DFT results

r²SCAN+rVV10 run on rhombohedral Cs3Au3As2 (R-3m) finished: electron effective mass for density of states calculations = 0.53 m0, effective DOS Nc (T = 300 K) = 9.8e+18 cm^-3, CB1–CB2 separation = 0.05 eV, hole mass = 0.88 m0, valence-band density-of-states effective mass = 2.8 m0, valence band effective density of states Nv at 300 K = 1.2e+20 cm^-3
r2SCAN meta-GGA run on monoclinic NH4AlBP2O8(OH) (P2_1/c) finished: electron effective mass for density of states calculations = 0.58 m0, effective DOS Nc (T = 300 K) = 1.1e+19 cm^-3, CB1–CB2 separation = 1.24 eV, hole mass = 4.4 m0, valence-band density-of-states effective mass = 11 m0, valence band effective density of states Nv at 300 K = 9.5e+20 cm^-3